First-principles data

Compound; Space group; System; Theory; Remark; Result; experimental value
a-ZrO₂–Ta₂O₅–TiO₂ (62.4 mol% ZrO₂, 15.6 mol% Ta₂O₅, 22 mol% TiO₂); -; -; r²SCAN+rVV10; a learned potential made the glass; material density 5.95 g/cm³; -
FeCo₄; I4/m; -; r2SCAN; -; "D_calc 8.70 g/cm³; E_coh 4.78 eV/atom; density of states at the Fermi level 0.72 per eV per atom"; -
a-Ge₈Si₂₀Te₇₂ (at.%); -; -; a learned potential; -; "mass density ρm 4.692 g/cm³; atomic density (N) 27.355 atoms/nm³; average coordination 2.615"; -
a-Ta₂O₅–SiO₂–Al₂O₃–TiO₂ (39.6 mol% Ta₂O₅, 31.3 mol% SiO₂, 9.7 mol% Al₂O₃, 19.4 mol% TiO₂); -; -; r²SCAN+rVV10; a learned potential made the glass; material density 5.63 g/cm³; -
beta-BaAlF₅; -; -; r2SCAN; -; "D_calc 4.54 g/cm³; ΔE vs. competing phases -3 meV atom⁻¹; E_coh 5.50 eV/atom"; BaAlF5 (α, orthorhombic, P212121): density 4.53 g/cm³ (powder)
Ba₄Te₃O; Pm-3m; -; r2SCAN; -; "D_calc 4.934 g/cm³; nearest-neighbor distance averaged over all atoms 3.417 Å; lattice parameter a 6.834 Å; average distance d_avg from O to the 6 nearest atoms 3.417 Å; average distance d_avg from Te to the 6 nearest atoms 3.417 Å"; -
HfMoCN; P3m1; -; r2SCAN; -; "D_calc 10.98 g/cm³; nearest-neighbor distance averaged over all atoms 2.223 Å; lattice parameter a 3.041 Å; cell length c 11.35 Å; mean distance between the hafnium site and the 6 closest atoms 2.298 Å"; -
KTlSe; R3m; -; r²SCAN+rVV10; -; "D_calc 5.28 g/cm³; ΔE vs. competing phases 31 meV atom⁻¹; E_coh 2.84 eV/atom"; -
LiHfNO; Pmmn; -; PBEsol; -; "D_calc 8.529 g/cm³; nearest-neighbor distance averaged over all atoms 2.119 Å; lattice parameter a 3.159 Å; unit-cell edge length b 4.269 Å; cell length c 6.220 Å; mean distance between the hafnium site and the 6 closest atoms 2.145 Å"; -
a-HfO₂-SiO₂-ZrO₂ (molar ratio 65:30:5); -; -; r²SCAN+rVV10; a learned potential made the glass; "material density 7.059 g/cm³; Young's modulus E 115.643 GPa; average cation coordination 5.655; average nearest-neighbor bond length 2.009 Å; formation energy per atom (E_form) -3.463 eV/atom"; -
T′-phase La₂CuO₄; -; -; r²SCAN+U; -; "D_calc 6.67 g/cm³; ΔE vs. competing phases -20 meV atom⁻¹"; La2CuO4 (Cmce): density 7.03 g/cm³ (single crystal, annealed in N2)
ZnAl₂S₄; Cc; -; r2SCAN; -; "D_calc 2.66 g/cm³; E_coh 4.02 eV/atom"; ZnAl2S4 (wurtzite, P63mc): density 2.65 g/cm³ (experimental density)
Sr₂MgRuO₆; R-3; -; r2SCAN; -; D_calc 5.44 g/cm³; -
TiNb4Te2Se6; P63/mmc; -; r2SCAN; -; "D_calc 6.69 g/cm³; ΔE vs. competing phases 13 meV atom⁻¹; E_coh 4.86 eV/atom; density of states at the Fermi level 0.33 per eV per atom"; -
Na₂Y₂Cu(BO₃)₃; Ima2; -; r2SCAN; -; "D_calc 4.05 g/cm³; E_coh 6.13 eV/atom"; -
a-SnO₂-In₂O₃ (molar ratio 75.8:24.2); -; -; r²SCAN+rVV10; a learned potential made the glass; material density 6.76 g/cm³; -
CdGa₄ON₄; P3m1; without spin polarization; r2SCAN; -; "D_calc 6.44 g/cm³; E_coh 4.17 eV/atom"; -
La₂IrGe₂; C2/m; -; r2SCAN; -; "D_calc 8.56 g/cm³; ΔE vs. competing phases 19 meV atom⁻¹; E_coh 5.48 eV/atom; density of states at the Fermi level 0.65 per eV per atom"; -
BiTi₆S₁₃Cl; R3; -; HSE06+D3; -; "D_calc 3.54 g/cm³; ΔE vs. competing phases 108 meV atom⁻¹"; -
a-SiO₂–BaO (89 mol% SiO₂, 11 mol% BaO); -; -; r²SCAN+rVV10; a learned potential made the glass; material density 2.68 g/cm³; -
karrooite (MgTi₂O₅); Cmcm; -; r2SCAN; -; "D_calc 3.66 g/cm³; ΔE vs. competing phases -2 meV atom⁻¹; E_coh 6.44 eV/atom"; density 3.58 g/cm³
Sn₃Ge₃Se₃STe₂; Cm; -; PBEsol; -; "D_calc 6.002 g/cm³; nearest-neighbor distance averaged over all atoms 2.744 Å; unit-cell edge length b 4.122 Å; cell length c 8.336 Å; average distance d_avg from Se to the 3 nearest atoms 2.811 Å; average distance d_avg from S to the 3 nearest atoms 2.673 Å"; -
Ba₃IrN₃; P6₃/m; -; r2SCAN; -; "D_calc 6.71 g/cm³; ΔE vs. competing phases 55 meV atom⁻¹; E_coh 4.55 eV/atom; density of states at the Fermi level 0.46 per eV per atom"; -
Cr₆FeCoB₄; Amm2; -; PBEsol; -; "D_calc 7.328 g/cm³; nearest-neighbor distance averaged over all atoms 2.126 Å; lattice parameter a 4.172 Å; unit-cell edge length b 7.090 Å; cell length c 7.201 Å; average distance d_avg from Fe to the 15 nearest atoms 2.471 Å"; -
Mg₁₃Cu₁₅Be₅; Cm; -; r2SCAN; -; "D_calc 4.64 g/cm³; ΔE vs. competing phases 36 meV atom⁻¹; E_coh 3.11 eV/atom; density of states at the Fermi level 0.30 per eV per atom"; -
Ca2(O2)Cl2; C2/m; -; r2SCAN; -; "D_calc 2.53 g/cm³; ΔE vs. competing phases 33 meV atom⁻¹; E_coh 4.50 eV/atom"; -
CrTa₁₇N₉; P1; -; r2SCAN; -; "D_calc 15.22 g/cm³; ΔE vs. competing phases 37 meV atom⁻¹; E_coh 7.72 eV/atom; density of states at the Fermi level 0.36 per eV per atom"; -
TaCo₂Al₅; I4/mmm; -; r2SCAN; -; "D_calc 6.68 g/cm³; ΔE vs. competing phases 25 meV atom⁻¹; E_coh 4.85 eV/atom; density of states at the Fermi level 0.14 per eV per atom"; -
SrCaPb; Pnma; -; optB86b-vdW; -; "D_calc 5.32 g/cm³; ΔE vs. competing phases -30 meV atom⁻¹"; -
a-Al₂O₃–BaO (42.9 mol% Al₂O₃, 57.1 mol% BaO); -; -; r²SCAN+rVV10; a learned potential made the glass; material density 4.17 g/cm³; -
a-Si₀.₇₆Al₀.₂₄O₁.₁N₀.₅₂; -; -; a learned potential; -; "mass density ρm 2.662 g/cm³; atomic density (N) 79.681 atoms/nm³; mean coordination of the cations 4.047"; -
Ba₄SrH₄(CN₂)₃; Pba2; -; r2SCAN; -; "D_calc 4.10 g/cm³; ΔE vs. competing phases 24 meV atom⁻¹; E_coh 4.76 eV/atom"; -